DFT results

Calculations on orthorhombic CsPbBr3 (space group Pnma) with MACE-MPA-0+D3(BJ) (machine-learned potential) yield a unit cell volume of 756.9 Å³, a number of formula units Z of 4 and a volume per atom of 37.85 Å³.